crystal; space group; case; theory; result
Cd2SbAs; P21/c, monoclinic; temperature: 600, bands: hse06, carriers: holes, doping: 19; AMSET without the carriers' screening of phonons (r2SCAN's bands fitted to HSE06's, with spin-orbit coupling); "thermoelectric power from AMSET for 10¹⁹ holes/cm³ at 600 K 317 μV/K; AMSET power factor S²σ at optimal hole doping at 600 K 21.8 μW/(cm K²); doping-optimised p-type AMSET power factor along the most favourable axis at 600 K 29.9 μW/(cm K²); ratio of the maximum p-type power factor along the best axis to the worst-axis power factor at the same carrier concentration (AMSET, 600 K) 2.5; peak p-type ZT at 600 K with an assumed lattice thermal conductivity 0.82"
CdAg2SiTe3Se; Cm, monoclinic; electrons in the conduction band; HSE06 + SOC; "thermopower at 600 K for a doping level of 1e+18 cm⁻³ -332 μV/K; thermopower at 600 K for a doping level of 1e+19 cm⁻³ -162 μV/K; thermopower at 600 K for a doping level of 1e+20 cm⁻³ -87 μV/K"
(101) RuYB2 surface; Pnma, orthorhombic; YRu-terminated, with Y beneath; DFT (r2SCAN); directionally averaged tensile surface stress 2.4 N/m
WCaSbO6; C2/c, monoclinic; -; r2SCAN+U; "bulk modulus divided by modulus of rigidity 2.54; longitudinal wave velocity 5.16 km s⁻¹; transverse wave speed cT 2.62 km s⁻¹; Debye-averaged speed of sound 2.93 km s⁻¹; Debye temperature (ΘD) 368 K; lower limit of lattice thermal conductivity 1.0 W/mK"
Co2TiZrSb2; Pm, monoclinic; -; DFT (r2SCAN); atomic volume 18 Å3/atom
hexagonal Al4SiC4; -; -; derived from diffusion Monte Carlo on cohesion (with LDA's fixed nodes) and from the RPA on formation and cohesion (on r2SCAN's orbitals); amount by which the random phase approximation underestimates the cohesive energy 0.30 eV/atom
CaPd2Zn2; I4/mmm; -; DFT (r2SCAN); "Fermi-level DOS projected onto Ca 3d orbitals (per eV per Ca atom) 0.27; Fermi-level DOS projected onto Pd 4d orbitals (per eV per Pd atom) 0.14; Fermi-level DOS projected onto Zn 3d orbitals (per eV per Zn atom) 0.007"
GaGeSe; R-3m; -; r2SCAN+rVV10; "C11 114 GPa; C12 31.4 GPa; C13 13.4 GPa; C33 44.7 GPa; C44 13.1 GPa; C14 -1.1 GPa"